CaPdCu2Ga4 (R-3m) by r2SCAN meta-GGA => energy above the ground-state hull 100 meV/atom, cohesion energy 3.52 eV per atom, DOS(E_F) 0.31 per eV per atom, unrenormalised electronic heat capacity coefficient 5.84 mJ/(mol K²), mass density 6.70 g/cm³
La4Fe3In16 (P4/mmm) by r2SCAN meta-GGA => energy above the ground-state hull 55 meV/atom, cohesion energy 3.33 eV per atom, DOS(E_F) 0.41 per eV per atom, unrenormalised electronic heat capacity coefficient 22.3 mJ/(mol K²), mass density 7.50 g/cm³
Hf2ZrRu3 (P4/mmm) by r2SCAN meta-GGA => energy above the ground-state hull 1 meV/atom, cohesion energy 7.03 eV per atom, DOS(E_F) 0.20 per eV per atom, unrenormalised electronic heat capacity coefficient 2.76 mJ/(mol K²), mass density 12.23 g/cm³, heat of formation with spin-orbit effects included -0.820 eV per atom
orthorhombic Pd2AuGa (Fmmm, no. 69) by r2SCAN meta-GGA => energy above the ground-state hull 38 meV/atom, cohesion energy 4.06 eV per atom, DOS(E_F) 0.14 per eV per atom, unrenormalised electronic heat capacity coefficient 1.32 mJ/(mol K²), mass density 12.97 g/cm³, heat of formation with spin-orbit effects included -0.450 eV per atom
Ca3Mg2Zn2 (C2/m) by r2SCAN meta-GGA => energy above the ground-state hull 49 meV/atom, cohesion energy 1.95 eV per atom, DOS(E_F) 0.64 per eV per atom, unrenormalised electronic heat capacity coefficient 10.50 mJ/(mol K²), mass density 2.63 g/cm³
cubic HfNbAl4 (F-43m, no. 216) by r2SCAN meta-GGA => energy above the ground-state hull 54 meV/atom, cohesion energy 4.96 eV per atom, DOS(E_F) 0.33 per eV per atom, unrenormalised electronic heat capacity coefficient 4.62 mJ/(mol K²), mass density 6.40 g/cm³, heat of formation with spin-orbit effects included -0.436 eV per atom
orthorhombic YPd (Cmcm, no. 63) by r2SCAN meta-GGA => energy above the ground-state hull 0.0 meV/atom, cohesion energy 5.03 eV per atom, DOS(E_F) 0.65 per eV per atom, unrenormalised electronic heat capacity coefficient 3.06 mJ/(mol K²), mass density 7.27 g/cm³
tetragonal Sr5Ag4In (P4/mmm, no. 123) by r2SCAN meta-GGA => energy above the ground-state hull 53 meV/atom, cohesion energy 2.58 eV per atom, DOS(E_F) 0.70 per eV per atom, unrenormalised electronic heat capacity coefficient 16.5 mJ/(mol K²), mass density 5.38 g/cm³
tetragonal Mg5Pt2AgIn2 (P4/mbm, no. 127) by r2SCAN meta-GGA => energy above the ground-state hull 133 meV/atom, cohesion energy 3.17 eV per atom, DOS(E_F) 0.35 per eV per atom, unrenormalised electronic heat capacity coefficient 8.3 mJ/(mol K²), mass density 7.19 g/cm³, heat of formation with spin-orbit effects included -0.397 eV per atom
orthorhombic Ca3LaMg2 (Pmc21, no. 26) by r2SCAN meta-GGA => energy above the ground-state hull 54 meV/atom, cohesion energy 2.29 eV per atom, DOS(E_F) 1.12 per eV per atom, unrenormalised electronic heat capacity coefficient 15.90 mJ/(mol K²), mass density 2.44 g/cm³
CaPdSi (P213) by r2SCAN meta-GGA => energy above the ground-state hull 44 meV/atom, cohesion energy 4.40 eV per atom, DOS(E_F) 0.22 per eV per atom, unrenormalised electronic heat capacity coefficient 1.53 mJ/(mol K²), mass density 4.53 g/cm³
hexagonal SmPdZn (P-62m, no. 189) by r2SCAN meta-GGA => energy above the ground-state hull 9 meV/atom, DOS(E_F) 0.66 per eV per atom, unrenormalised electronic heat capacity coefficient 4.65 mJ/(mol K²), mass density 8.83 g/cm³
tetragonal Mg2Ir5InB2 (P4/mbm, no. 127) by r2SCAN meta-GGA => energy above the ground-state hull 0.0 meV/atom, cohesion energy 5.85 eV per atom, DOS(E_F) 0.25 per eV per atom, unrenormalised electronic heat capacity coefficient 5.9 mJ/(mol K²), mass density 13.86 g/cm³, heat of formation with spin-orbit effects included -0.442 eV per atom
hexagonal HfRu6P4 (P-6m2, no. 187) by r2SCAN meta-GGA => energy above the ground-state hull 8 meV/atom, cohesion energy 6.00 eV per atom, DOS(E_F) 0.37 per eV per atom, unrenormalised electronic heat capacity coefficient 9.5 mJ/(mol K²), mass density 10.08 g/cm³, heat of formation with spin-orbit effects included -0.748 eV per atom
orthorhombic Ti4Ir3Zn (Fmmm, no. 69) by r2SCAN meta-GGA => energy above the ground-state hull 37 meV/atom, cohesion energy 5.96 eV per atom, DOS(E_F) 0.81 per eV per atom, unrenormalised electronic heat capacity coefficient 15.36 mJ/(mol K²), mass density 11.61 g/cm³, heat of formation with spin-orbit effects included -0.759 eV per atom
rhombohedral Ta2Mo5 (R-3m, no. 166) by r2SCAN meta-GGA => energy above the ground-state hull 6 meV/atom, cohesion energy 6.45 eV per atom, DOS(E_F) 0.44 per eV per atom, unrenormalised electronic heat capacity coefficient 7.35 mJ/(mol K²), mass density 12.32 g/cm³, heat of formation with spin-orbit effects included -0.157 eV per atom